Simulation summary

## HfMnIr2 [P4/mmm]
DFT-r2SCAN results
volume of the conventional unit cell: 62.36 Å³
number of formula units Z: 1

## Hg3ZnSeTe3 [Pmm2]
r2SCAN+SOC results
unit cell volume: 255.3 Å³
number of formula units Z: 1

## Ag₂AsS₃ [Imm2]
TM results
remark: doubtful: it relaxed to a cell whose proportions differ from the given one's by over 8%
unit cell volume (12 atoms): 260.1 Å³
volume per atom: 21.67 Å³

## Cs₂FeVF₆ [C2]
r2SCAN+U results
unit-cell volume (Z = 4): 739.2 Å³
volume per atom: 18.48 Å³

## Ra₅Sc₄O₁₁ [Cc]
DFT-r2SCAN results
cell volume: 1431 Å³
number of formula units Z: 4

## NbTiZnIn [P4mm]
TPSS results
cell volume (4 atoms): 68.73 Å³

## PtPd₂ [I4/mmm]
BEEF-vdW results
volume of the conventional unit cell (6 atoms): 94.63 Å³

## Cs2LaUS4 [P2/m]
r2SCAN+rVV10 results
unit cell volume: 250.7 Å³
number of atoms in the cell: 8

## Ba₃Mg₂CdO₆ [C2]
DFT-PBEsol results
conventional cell volume: 418.4 Å³
number of atoms in the cell: 24

## Ni₂SbTe [P6̄m2]
DFT-PBEsol results
volume of the conventional unit cell (4 atoms): 69.16 Å³

## Al₅GaSb₆ [P31m]
PET-MAD-S 1.6 (machine-learned potential) results
volume of the unit cell (12 atoms): 353.3 Å³

## BaAgSi6 [P4/mmm]
DFT-r2SCAN results
volume of the conventional unit cell: 157.5 Å³
number of atoms in the cell: 8
volume per atom: 19.68 Å³

## PbLaAgSeTe₂ [Cmcm]
HISS+SOC results
unit-cell volume: 722.4 Å³
number of atoms in the cell: 24

## D019 Mn₃Sn
DFT-r2SCAN results
unit cell volume (Z = 2): 132.0 Å³

## hcp Cd [P63/mmc]
DFT-PBE results
volume of the unit cell (2 atoms): 45.92 Å³

## 1T-HfS₂ [P3̄m1]
PBE+D3(BJ) results
cell volume (3 atoms): 64.97 Å³

## Mo₂ZnC [R3̄m]
DFT-PBEsol results
conventional cell volume (hexagonal axes): 156.5 Å³
number of formula units Z: 3

## LiGdHg₁₀Se₄S₈ [P1]
r2SCAN+rVV10 results
cell volume V (24 atoms): 637.0 Å³

## CuAu-ordered Ga₀.₅Al₀.₅As [P4̄m2]
DFT-PBE results
unit-cell volume: 95.12 Å³
number of atoms in the cell: 4
volume per atom: 23.78 Å³

## Sr₂SiO₄ [P2₁/m]
r2SCAN+rVV10 results
unit cell volume (Z = 2): 203.5 Å³

## ScMo₅ [Cmmm]
PET-MAD-S 1.6 (machine-learned potential) results
volume of the unit cell: 195.0 Å³
number of formula units Z: 2

## Ba₂LaTaO₆ [C2/m]
DFT-r2SCAN results
unit-cell volume (20 atoms): 323.7 Å³
volume per atom: 16.19 Å³

## AlAg [P4/nmm]
DFT-PBE results
volume of the unit cell (Z = 2): 68.10 Å³

## HAlO₂ [Pmmn]
MACE-MPA-0+D3(BJ) (machine-learned potential) results
conventional cell volume (Z = 2): 67.47 Å³

## ordered HgSe₀.₂₅Te₀.₇₅ [R3m]
AM05 results
unit cell volume (hexagonal axes, 24 atoms): 806.0 Å³
volume per atom: 33.58 Å³

## CsTaAs₂O₈ [C2/m]
DFT (LDA) results
cell volume V (Z = 2): 403.1 Å³

## Nb2WSe6 [C2/m]
r2SCAN+D3(BJ) results
unit cell volume: 392.1 Å³
number of atoms in the cell: 18

## Sb₄SiSe₇S [R3m]
DFT-r2SCAN results
volume of the unit cell (hexagonal axes): 1120 Å³
number of atoms in the cell: 39

## CoAlGe [P4/nmm]
DFT-HSE06 results
volume of the conventional unit cell (6 atoms): 84.96 Å³

## ordered Mg₀.₅Zn₀.₅La [P4/mmm]
DFT-HSE06 results
unit cell volume (4 atoms): 117.0 Å³
volume per atom: 29.26 Å³

## Hf₃ZrPb₈ [Cm]
DFT-PBEsol results
unit-cell volume: 587.8 Å³
number of formula units Z: 2
volume per atom: 24.49 Å³

## CsK₅Bi₂ [P3m1]
DFT-PBEsol results
unit cell volume: 368.6 Å³
number of formula units Z: 1